Simulation summary

triclinic InMnTl2O6 (P1) was studied in r2SCAN, where its volume scaling exponent of the magnetic moment equals 0.40 and its hydrostatic bulk modulus equals 130 GPa.
Within r2SCAN, Zr2CoCu (Amm2) is found to have a volume scaling exponent of the magnetic moment of 2.75 and a hydrostatic bulk modulus of 128 GPa.
Within r2SCAN, cubic Mn2VAs (Fm-3m) is found to have a volume scaling exponent of the magnetic moment of 1.21 and a hydrostatic bulk modulus of 59.7 GPa.
Within r2SCAN, tetragonal Al2CuRh4Fe (P4/mmm) is found to have a volume scaling exponent of the magnetic moment of 0.53 and a hydrostatic bulk modulus of 215 GPa.
rhombohedral MnSbF2 (R-3m) was studied in r²SCAN+U+rVV10, where its volume scaling exponent of the magnetic moment equals -0.02 and its hydrostatic bulk modulus equals 20.1 GPa.
Within r2SCAN, tetragonal Pt2Pd2Ni (I4/mmm) is found to have a volume scaling exponent of the magnetic moment of 0.42 and a hydrostatic bulk modulus of 218 GPa.
Within r2SCAN, monoclinic Pt3Ni (C2/m) is found to have a volume scaling exponent of the magnetic moment of 0.57 and a hydrostatic bulk modulus of 242 GPa.
Within r2SCAN, hexagonal Ga9Fe2Ca (P6/mmm) is found to have a volume scaling exponent of the magnetic moment of 2.78 and a hydrostatic bulk modulus of 79.7 GPa.
Within r2SCAN, orthorhombic Ru3VP2 (Pmc2_1) is found to have a volume scaling exponent of the magnetic moment of 3.00 and a hydrostatic bulk modulus of 238 GPa.
Within r2SCAN, triclinic CoFe5 (P-1) is found to have a volume scaling exponent of the magnetic moment of 0.50 and a hydrostatic bulk modulus of 188 GPa.
Within r2SCAN, monoclinic Ca3Sr8 (C2/m) is found to have a volume scaling exponent of the magnetic moment of 2.58 and a hydrostatic bulk modulus of 13.1 GPa.
Within r2SCAN, CePd2Al8 (C2/m) is found to have a volume scaling exponent of the magnetic moment of 0.58 and a hydrostatic bulk modulus of 102 GPa.
Rh3Cu4 (I4/mmm) was studied in r2SCAN, where its volume scaling exponent of the magnetic moment equals 2.74 and its hydrostatic bulk modulus equals 198 GPa.
hexagonal Zn2Co3Y (P6/mmm) was studied in r2SCAN, where its volume scaling exponent of the magnetic moment equals 0.67 and its hydrostatic bulk modulus equals 126 GPa.
Co2NiPtAl4 (R-3m) was studied in r2SCAN, where its volume scaling exponent of the magnetic moment equals 1.13 and its hydrostatic bulk modulus equals 176 GPa.
rhombohedral Ti2Mn2LaSr3O12 (R-3m) was studied in r²SCAN+U, where its volume scaling exponent of the magnetic moment equals 0.41 and its hydrostatic bulk modulus equals 183 GPa.
Within r2SCAN, cubic ZnIrFeV (F-43m) is found to have a volume scaling exponent of the magnetic moment of 1.52 and a hydrostatic bulk modulus of 199 GPa.
Y6IrGe2 (P-62m) was studied in r2SCAN, where its volume scaling exponent of the magnetic moment equals 0.02 and its hydrostatic bulk modulus equals 72.2 GPa.
Within r2SCAN, trigonal Cd2EuP2 (P-3m1) is found to have a volume scaling exponent of the magnetic moment of 0.01 and a hydrostatic bulk modulus of 60.2 GPa.
tetragonal Ru5FeTa2B2 (P4/mbm) was studied in r2SCAN, where its volume scaling exponent of the magnetic moment equals 0.65 and its hydrostatic bulk modulus equals 290 GPa.
tetragonal Mg4La5Ca (P4/mmm) was studied in r2SCAN, where its volume scaling exponent of the magnetic moment equals 1.05 and its hydrostatic bulk modulus equals 29.6 GPa.
monoclinic Zn2CuY8 (C2/m) was studied in r2SCAN, where its volume scaling exponent of the magnetic moment equals 0.89 and its hydrostatic bulk modulus equals 50.3 GPa.
orthorhombic AuPt3O6 (Cmmm) was studied in r2SCAN, where its volume scaling exponent of the magnetic moment equals 0.24 and its hydrostatic bulk modulus equals 219 GPa.
Within r2SCAN, cubic IrFeNbMg (F-43m) is found to have a volume scaling exponent of the magnetic moment of 1.70 and a hydrostatic bulk modulus of 159 GPa.